Computed values

| compound | symmetry | case | observed | theory | remark | result |
|---|---|---|---|---|---|---|
| V | Im-3m | - | shear modulus 46.7 GPa (A2), Young's modulus 124 GPa, Poisson's ratio 0.36 (commercial-purity metal), C11 229 GPa (bcc), C12 118.7 GPa (bcc, single crystal, 298 K) | vdW-DF2 | - | isotropic shear modulus 21.3 GPa; isotropic Young's modulus 61.2 GPa; isotropic Poisson's ratio 0.439; elastic constant C11 235 GPa; elastic constant C12 134 GPa; elastic constant C13 134 GPa |
| La4CoPt | C2/c | - | - | r2SCAN | - | absorption of a small sphere in water (400 to 700 nm) 18 μm²/μm³; absorption of a small sphere in water (700 to 1350 nm) 6.4 μm²/μm³ |
| SmNi2Ge2 | I4/mmm | gap: HSE06 | - | r2SCAN, with independent particles | - | thickness for an optical density of 3 at 193 nm 48 nm; film's refractive index n at 193 nm 1.84; film's extinction coefficient k at 193 nm 2.21 |
| Ag5Sc2F12 | C2/m | - | - | r2SCAN | - | field gradient Vzz (Sc) -3.63 ×10²¹ V/m²; field gradient's asymmetry (Sc) 0.05; quadrupole coupling size (Sc) 19.3 MHz; highest NQR line (Sc) 4.14 MHz |
| Ge7As | P-3m1 | - | - | r2SCAN+rVV10 | - | shear modulus 51 GPa; Young's modulus 122 GPa |
| Lu2O3 | Ia-3 | O vacancy (V_O), growth conditions giving the lowest defect formation energy | - | r2SCAN with HSE06 band edges | - | formation energy with Fermi level in mid gap -0.75 eV |
| C4H6FKN2O6S | P-1 | holes | - | HSE06+SOC | The holes are so heavy that they may hop rather than move in bands, which the calculation assumes | Seebeck coefficient at 600 K (doping 1e+18 per cm³) 758 μV/K; Seebeck coefficient at 600 K (doping 1e+19 per cm³) 560 μV/K; Seebeck coefficient at 600 K (doping 1e+20 per cm³) 361 μV/K; Seebeck coefficient at 600 K (doping 1e+21 per cm³) 155 μV/K |
| BaMgPd2 | Pmmn | - | - | r2SCAN | - | reflectance (450 nm) 39 %; reflectance (550 nm) 50 %; reflectance (633 nm) 52 %; reflectance (650 nm) 54 % |